First-principles data

r²SCAN predicts that Sr$_2$CdSb$_2$ (Cmc2$_1$) (+1% uniaxial strain along [001]) has a softest optical mode frequency at q = 0 (negative if unstable) of 51.92 cm-1.

r²SCAN predicts that Ca$_3$Pd$_2$Zn$_9$ (Immm) has a shear modulus μ of 29 GPa and a Young's modulus of 77 GPa.

r²SCAN gives V6MnGa (Pm-3) a reflectivity (450 nm) of 55 %, a reflectivity (550 nm) of 63 %, a reflectivity (633 nm) of 65 % and a reflectivity (650 nm) of 66 %.

r²SCAN with HSE06 band edges predicts that Zr on Dy's site in Dy2O3 (P-3m1) has a number of unpaired non-4f electrons (q = +1) of 0.00, a number of unpaired non-4f electrons (q = 0) of 1 and a number of unpaired non-4f electrons (q = -1) of 0.00.

r²SCAN predicts that wallisite (As₂CuPbS₅Tl) has an average volume per atom of 24.2 Å^3/atom.

EAM (force field) predicts that Ta$_5$Ag (C2/m) (remark: doubtful: it relaxed to a cell whose proportions differ from the given one's by over 8%) has an incompressibility of 164 GPa.

HSE06 with spin–orbit coupling gives the GaSb$_{0.75}$As$_{0.25}$/GaSb$_{0.375}$As$_{0.625}$ heterojunction, coherently strained to (001)-oriented InP a CBM of GaSb0.375As0.625 relative to GaSb0.75As0.25 of -0.256 eV, a VBM of GaSb0.75As0.25 relative to GaSb0.375As0.625 of 0.259 eV, a calculated band gap of GaSb0.75As0.25 of 0.634 eV and a calculated band gap of GaSb0.375As0.625 of 0.637 eV.

SevenNet-l3i5 (machine-learned potential) gives AgYIn$_2$I$_6$ (R3) an average volume per atom of 44.5 Å^3/atom.